| Compound | Space group | Theory | Remark | Net moment [μB per atom] |
|---|---|---|---|---|
| Re3Os | Pm-3m | GGA-PBE | - | 0.00 |
| CsPbLaF6 | No. 143 | r2SCAN+rVV10 | - | 0.00 |
| TlBiOF2 | No. 62 | r2SCAN+rVV10 | - | 0.00 |
| KNaSO4 | No. 63 | r²SCAN | - | 0.00 |
| NaBP2O7 | No. 54 | r2SCAN+rVV10 | - | 0.00 |
| HoB2C | No. 55 | GGA-PBE | 4f moments left out | 0.00 |
| ZnAlAsTe | No. 160 | r2SCAN+rVV10 | - | 0.00 |
| β-ZrNBr | - | r2SCAN+D4 | - | 0.00 |
| Rb2Bi2Cl5F3 | Amm2 | r2SCAN+rVV10 | - | 0.00 |
| TlGdSe2 | R-3m | r2SCAN+rVV10 | - | 0.00 |
| LaRhBi | No. 62 | GGA-PBE | - | 0.00 |
| CsCaTaO4 | P4/nmm | r²SCAN | - | 0.00 |
| Sb2TeI2O15 | No. 161 | r2SCAN+rVV10 | - | 0.00 |
| TiRh5Ir4 | P4/mmm | r²SCAN | - | 0.00 |
| chalcopyrite ZnSiAs2 | No. 122 | r2SCAN+D4 | - | 0.00 |
| Sc9B4C3 | R-3m | r²SCAN | - | 0.01 |
| CaZnSi | No. 109 | r²SCAN | - | 0.00 |
| La4Pt2CdAs3 | No. 156 | r²SCAN | - | 0.00 |
| TlLu2Cl7 | No. 146 | HSE | - | 0.00 |
| Au2Pb | No. 227 | r²SCAN | - | 0.00 |
| TlAsF4 | P21/m | HSE | - | 0.00 |
| LiO2 | Pnma | r²SCAN | - | 0.33 |
| ZnGaON | No. 156 | r²SCAN | - | 0.00 |
| Ba3CaSb2 | Immm | r2SCAN+rVV10 | - | 0.00 |